DFT results

Ga2CdGeN4 (Pmn21, #31) by HSE → calculated Eg (direct) 2.67 eV, calculated band gap with SOC 2.67 eV
Ca2Al2O5 (Fmmm), at 300 K by r²SCAN → κ_lat 5.6 W/mK, isotopically pure lattice thermal conductivity 5.6 W/mK, phonon thermal conductivity for a grain size of 100 nm 4.0 W/mK, phonon thermal diffusivity 2.1 mm²/s, volumetric specific heat at constant volume 2.65 MJ/(m³ K), Cv-weighted anharmonic phonon linewidth as % of frequency 3.4
Mn2Mg3O6 (C2/m, #12) by r²SCAN+U → largest local moment 3.29 μB, magnetization 0.00 T, energy by which FM order is favored over the best competing order -26 meV per magnetic atom
Zn12CuMn2 (Pmmm, #47) by r²SCAN → formation energy from the elements 0.0 eV atom⁻¹
TaO2(OH) (P1) by r²SCAN → energy above the ground-state hull 20 meV/atom, cohesive energy of the solid 6.22 eV atom⁻¹, density ρ 6.86 g/cc, DFT+SOC formation energy -2.454 eV atom⁻¹
Sr3V2O8 (0001) [R-3m] on top of BaNiO3 (10-10) [P63/mmc] by r²SCAN+rVV10 with HSE06 band edges → ΔEv (film relative to the substrate) 0.152 eV, ΔEc (film relative to the substrate) 2.19 eV
Zn3CoNb2 (P63/mmc, #194) by r²SCAN (remark: metallic, and in good metals electrons carry most of the heat) → B/G 1.76, longitudinal elastic wave velocity (vl) 5.80 km s⁻¹, vt 3.30 km s⁻¹, average speed of sound 3.67 km s⁻¹, Debye characteristic temperature 449 K, minimal lattice thermal conductivity (k_min) 1.2 W/mK
SnAgF6 (P-1, #2) by GGA-PBEsol → shear modulus of elasticity 13 GPa, Young's modulus 29 GPa
HfSiS (001) [P4/nmm]/BaS3 (001) [P-421m] interface by r²SCAN+rVV10 → shortest interatomic distance across the interface 3.30 Å, interface dipole Δ 0.07 eV
Sn2ClF3 (P213, #198) by r²SCAN → square root of the per-axis mean-square displacement (MSD) of Sn at 298 K 0.153 Å, square root of the per-axis mean-square displacement (MSD) of Cl at 298 K 0.184 Å, square root of the per-axis mean-square displacement (MSD) of F at 298 K 0.154 Å
Rh3Co2V3 (Immm, #71) by r²SCAN → elastic modulus c11 291 GPa, elastic modulus c12 183 GPa, elastic modulus c13 149 GPa, elastic modulus c22 264 GPa, elastic modulus c23 161 GPa, elastic modulus c33 246 GPa
CdNa2Cl4 (Cmmm, #65), fixed Na2CdBr4 cell by PBEsol+D3(BJ) → lowest zone-center optical phonon frequency (negative if imaginary) 58.76 cm⁻¹, average ε∞ 2.673, static refractive index n(0) averaged over directions 1.635
Pd4Te (Fdd2) by r²SCAN → EFG tensor eigenvalue Vzz for Te 8.78 ×10²¹ V/m², quadrupole asymmetry parameter for tellurium 0.59
Nb2Te3Se (P-6m2, #187) by HSE → calculated band gap Eg 0.0 eV
B2PAs (I-42d), -1.5% uniaxial strain along [110] by HSE → calculated smallest direct gap 1.955 eV
NiTi3Sb2(PO4)6 (R3) by HSE → calculated band gap Eg 1.9 eV
SnSc4PTe2 (P2/m, #10) by MACE-MPA-0 (machine-learned potential) → formation energy from the elements -1.1 eV atom⁻¹
ZrSi2O6 (C2/c, #15), Al atom occupying a Si lattice site (AlSi) by r²SCAN with HSE06 band edges (remark: further charges may be stable) → zero-phonon line for electron capture in charge state 0 4.89 eV, relaxation energy for electron capture in charge state 0 1.34 eV, average phonon energy for electron capture in charge state 0 87 meV, lower bound on the Huang–Rhys factor S for electron capture in charge state 0 15.5, classical barrier for electron capture by multiphonon emission at a center of charge 0 2.34 eV, emission peak energy for radiative electron capture in charge state 0 3.54 eV
GaV3Hf2 (R-3m, #166) by r²SCAN → lightness in the CIE L*a*b* color space 78, a* coordinate in CIELAB color space 1, b* value 1, chroma in the CIE L*a*b* colour space 2
SnGeF8 (C2/m, #12) by r²SCAN+rVV10 → compression modulus 31 GPa
GaAuY (Pnma, #62) by r²SCAN → intensity reflection coefficient at 450 nm 41 %, intensity reflection coefficient at 550 nm 48 %, intensity reflection coefficient at 633 nm 52 %, intensity reflection coefficient at 650 nm 54 %
Ge substituting for Si at the PtSi(001)/Si(001) interface, areal density 0.84 × 10¹⁴ cm⁻² by r²SCAN (remark: the Fermi level reaches a band edge; an idealized interface; this method failed its lab check) → electron Schottky barrier height 0.74 eV, Schottky barrier height to p-type material, φBp 0.04 eV
ZnRh2Te4 (Fd-3m), at 600 K by r²SCAN+rVV10 → wavenumber below which vibrational modes carry 50% of the heat current 36 cm⁻¹, wavenumber below which vibrational modes carry 90% of the heat current 93 cm⁻¹
(100)-oriented WHoB4 surface (Pbam, #55), B (out of HoWB) termination above B, HoW (out of HoWB) and B, from the bulk band edges by HSE (remark: 4f levels left out) → surface IP 4.6 eV